Simulation summary

Formula, Symmetry, System, Method, Remark, Result
Fm-3m Al(110) on P63/mmc YSF(10-10), -, -, r²SCAN+rVV10, this method failed a lab check: work of separation, W_sep 0.467 J/m^2
cesium chromium plutonium oxide Cs2CrPu3O12, R-3m, -, r²SCAN, -, distance to the convex hull 134 meV atom⁻¹; cohesive energy 5.21 eV per atom; density ρ 6.75 g/cm3; ΔH_f (incl. SOC) -2.589 eV per atom
rubidium magnesium actinium chloride RbMgAcCl6, P-31c, -, r²SCAN+rVV10, -, unsigned quadrupole coupling constant (QCC) of Mg 0.589 MHz; position of the highest-frequency peak in the magnesium NQR spectrum 0.177 MHz; V_zz(Ac) 17.2 ×10²¹ V/m²; η_Q(Ac) 0.00; V_zz(Cl) 3.59 ×10²¹ V/m²; η_Q(Cl) 0.99
Zn-Al compound ZnAl5, P-1, -, GGA-PBEsol, -, lowest zone-center optical phonon frequency (negative if imaginary) 86.95 cm^-1
BaS3 (barium trisulfide), P-421m, "chlorine incorporated on the sulfur sublattice, Wyckoff site 4e at 0.18, 0.68, 0.48, growth conditions giving the lowest defect formation energy", r²SCAN+rVV10 with HSE06 band edges, -, defect formation energy of the +1 charge state for E_F at the valence band edge 0.72 eV; defect formation energy of the 0 charge state for E_F at the valence band edge 1.09 eV; defect formation energy of the -1 charge state for E_F at the valence band edge 2.27 eV
Ba-Ga-Sn compound Ba2GaSn2, C2/m, -, HSE06, -, calculated E_g 0.00 eV
Sc2Fe3Si3, P4/nmm, -, r²SCAN, -, maximum local magnetic moment 2.27 Bohr magnetons; saturation magnetization 0.00 T; abs((N_↑ − N_↓)/(N_↑ + N_↓)) at E_F 0.00 %; energy advantage of parallel spin alignment over the best alternative arrangement -9 meV per magnetic atom
rhombohedral RbLaS2(10-14)/tetragonal BaTiO3(100) interface, -, -, r²SCAN+rVV10, -, W_sep 0.845 J/m^2; shortest interatomic distance across the interface 2.42 Å; interface dipole -0.659 eV
Ti-W compound TiW3, Immm, -, r²SCAN, -, average on-site IFC (Ti) 199 N/m; average on-site IFC (W) 272 N/m
SrPtSn, P-62m, -, r²SCAN, -, shortest Pt–Sn bond length 2.87 Å; shortest Sr–Pt bond length 3.15 Å
Sc-Co-Pd-In compound ScCoPdIn, F-43m, -, r²SCAN, -, R(450 nm) 41 %; R(550 nm) 54 %; R(633 nm) 48 %; R(650 nm) 49 %
Sb2S3 (antimony sulfide), R-3m, -, r²SCAN + spin-orbit coupling, "The undoped crystal's own electrons and holes change the coefficient by 10 μV/K or more up to 10¹⁸ per cm³ at 600 K and up to 10¹⁹ at 900 K, and the second set's often at heavier doping and lower temperature too. Those values hang on the gap, and on giving electrons and holes the same relaxation time. r2SCAN usually makes a gap too narrow. HSE06 gives these bands a gap of 0.70 eV", "σ/τ (undoped, 300 K) 0.00015 ×10¹⁸ per Ω m s; σ/τ (undoped, 600 K) 0.055 ×10¹⁸ per Ω m s; σ/τ (undoped, 900 K) 0.53 ×10¹⁸ per Ω m s"
yttrium nickel silicide YNiSi, Pnma, -, r²SCAN, -, temperature coefficient of resistivity at 300 K 0.37 % per K; ρ(77 K) 6.5 micro-ohm cm; electrical resistivity ρ at 300 K of a 8 nm wire oriented along the most favourable of the three axes 38 micro-ohm cm; current-weighted MFP at 300 K 4.3 nm; Drude lifetime τ_D at T = 300 K 9.1 fs; Wiedemann–Franz electronic thermal conductivity at 300 K 17 W/mK
calcium magnesium antimonide CaMg2Sb2, P-3m1, -, TASK, -, calculated E_g 1.90 eV
indium gallium oxide In3GaO6, R-3, "interstitial gallium, growth conditions giving the lowest defect formation energy", r²SCAN with HSE06 band edges, further charges may be stable, defect formation energy of the +3 charge state for E_F at the valence band edge -5.31 eV; defect formation energy of the +2 charge state for E_F at the valence band edge -2.53 eV; defect formation energy of the 0 charge state for E_F at the valence band edge 3.35 eV
cesium magnesium hydride Cs2MgH4, I4/mmm, "ε = +1.6% along [100], all other strain components zero", GGA-PBEsol, -, lowest zone-center optical phonon frequency (negative if imaginary) 61.52 cm^-1